compound  symmetry  system  theory  remark  result
InCu6O8  Fm-3m  -  r²SCAN  -  size of the In NMR quadrupolar coupling C_Q 26.9 MHz; frequency of the uppermost In NQR line 4.48 MHz; main component V_zz of the EFG tensor at O -9.31 ×10²¹ V/m²; EFG asymmetry (O) 0.20; size of the O NMR quadrupolar coupling C_Q 5.76 MHz; frequency of the uppermost O NQR line 1.72 MHz
PtSr2  Fm-3m  -  r²SCAN  metallic, and in good metals electrons carry most of the heat  B/G 2.59; longitudinal sound velocity 3.04 km s⁻¹; transverse sound velocity 1.54 km s⁻¹; v_m 1.72 km s⁻¹; Debye temperature 160 K; κ_min 0.33 W/(m K)
SnNiY  Pnma  -  r²SCAN  -  main component V_zz of the EFG tensor at Sn 10.1 ×10²¹ V/m²; EFG asymmetry (Sn) 0.12
YF3(101)/TlInSe2(100) heterojunction  -  -  r²SCAN+rVV10 with HSE06 band edges  -  valence band offset of YF3 with respect to TlInSe2 -5.66 eV
Y2Pt4AgGe3  P-4m2  -  r²SCAN  -  unscreened Drude ħω_p 3.86 eV; unscreened plasma energy (minimum over polarisation directions) 3.19 eV; lowest bulk plasmon energy 15.40 eV; LSPR quality factor −ε′/ε″ (λ = 633 nm) 0.31; solar-weighted absorptance of an optically thick sample 43 %; visible light transmission (VLT) through a 10 nm film 41 %
ZnCuRu2Sc4  R-3m  -  r²SCAN  -  Fermi-level density of states 0.58 per eV per atom
Pb(111) coating on K-terminated cubic perovskite-type KMgF3(001)  -  -  r²SCAN+rVV10  -  equilibrium interface separation d_eq 3.50 angstrom
zircon terbium orthovanadate  -  T = 600 K  r²SCAN  -  κ_lat 4.3 W/(m K); lattice thermal conductivity κ_l in the absence of isotopic disorder 4.3 W/(m K); lattice thermal conductivity at a grain size of 100 nm 3.4 W/(m K); lattice heat diffusivity 1.5 mm²/s; ρc_v 2.80 MJ/(m³ K); anharmonic linewidth/frequency (heat-capacity-weighted, %) 4.4
BeSiB2  P42/mmc  -  r²SCAN  -  ΔE_f 0.4 eV atom⁻¹
Pd2RuLa3  Cmmm  -  r²SCAN  -  L* (CIELAB colour) 80; redness (a*) 0.00; color parameter b* 6; chroma (C*_ab) 6
ScRh3(110) deposited on PtSi(101)  -  -  r²SCAN+rVV10  -  ideal work of separation (W_sep) 4.20 J/m²; shortest interatomic distance across the interface 2.23 angstrom; contact potential difference -0.64 eV
monoclinic monocalcium gallate  -  Ca_Ga, Wyckoff position 4e at (0.3, 0.1, 0.89)  HSE  -  transition level ε(+1/−1) measured from the VBM 1.51 eV; transition level ε(+1/−1) measured down from the CBM 3.37 eV
ZnGaAlTe3Se  P1  holes  HSE06 + SOC  -  max. power factor/τ (Seebeck magnitude ≥ 100 μV/K, T = 300 K) 4.7 ×10¹⁰ W/(m K² s); max. power factor/τ (Seebeck magnitude ≥ 100 μV/K, T = 600 K) 24 ×10¹⁰ W/(m K² s)
Ge3P4  P-43m  -  r²SCAN  -  electron effective mass 0.32 mₑ
GdNaP2S6  P-1  -  r²SCAN shifted to the HSE06 gap  -  refractive index n (λ → ∞) 2.26; electronic dielectric constant 5.09; real refractive index (589 nm) 2.35; long-wavelength birefringence 0.193; Δn(589 nm) 0.214; Abbe number 19
Zn2Pt2Ba  I4/mmm  -  r²SCAN  -  bare plasma frequency ω_pl 4.23 eV; v_F,rms 6.50 ×10⁵ m/s; resistivity–mean free path product (ρλ) 19.3 ×10⁻¹⁶ Ω m²; ħω_p,min 3.85 eV; Drude plasma energy (maximum over directions) 4.40 eV; ρ_0λ along the best axis 18.2 ×10⁻¹⁶ Ω m²